We ran r²SCAN+rVV10 on monoclinic Sr8Au2N (C2/m) and found that its unit cell volume (Z = 2) is 854.9 Å³ and its volume per atom is 38.86 Å³.
When MgPdAu6 (I4/mmm) is calculated with DFT-r2SCAN, the unit cell volume is 272.9 Å³ and the number of atoms in the cell is 16.
We ran r²SCAN+rVV10 on orthorhombic C6H4Cl2CoN2 (Pnma) and found that its unit cell volume is 805.2 Å³, its number of atoms in the cell is 60 and its volume per atom is 13.42 Å³.
We ran DFT-PBE on cubic RhIn3 (Pm-3m) and found that its unit cell volume (Z = 1) is 83.47 Å³.
When tetragonal HfNb2Pd (P4mm) is calculated with DFT-r2SCAN, the unit cell volume (Z = 1) is 72.24 Å³ and the volume per atom is 18.06 Å³.
We ran OFR2 on zinc-blende AlP (F-43m) and found that its unit cell volume (8 atoms) is 163.1 Å³.
When cubic Mg6Bi2N (Fm-3m) is calculated with PET-OMAD-S (machine-learned potential), the unit cell volume is 726.7 Å³, the number of atoms in the cell is 36 and the volume per atom is 20.19 Å³.
We ran DFT-HSE06 on rhombohedral CaMgPH (R-3m) and found that its unit cell volume (hexagonal axes, 24 atoms) is 445.1 Å³ and its volume per atom is 18.54 Å³.
We ran r²SCAN+rVV10 on Ti5ZnSb2 (I4/mcm) and found that its unit cell volume is 557.1 Å³ and its number of atoms in the cell is 32.
We ran DFT-PBEsol on orthorhombic Li2TiO3 (Cmmm) and found that its unit cell volume is 109.6 Å³ and its number of atoms in the cell is 12.
We ran DFT-r2SCAN on orthorhombic PtSn4 (Ccce) and found that its unit cell volume (Z = 4) is 479.0 Å³.
When orthorhombic CuAsS (Pmn21) is calculated with DFT (LDA), the unit cell volume is 98.03 Å³, the number of atoms in the cell is 6 and the volume per atom is 16.34 Å³.
We ran DFT-r2SCAN on rhombohedral YMgRh4Sb2 (R-3m) and found that its unit cell volume (hexagonal axes, Z = 3) is 418.8 Å³.
When LaRu2Si2 (I4/mmm) is calculated with DFT-PBEsol, the unit cell volume (10 atoms) is 173.7 Å³ and the volume per atom is 17.37 Å³.
When monoclinic W2SeS2Te (Cm) is calculated with r²SCAN+rVV10, the unit cell volume (24 atoms) is 497.4 Å³.
When tetragonal Al3Sb2Bi (I-4m2) is calculated with optB88-vdW, the unit cell volume is 379.7 Å³ and the number of atoms in the cell is 12.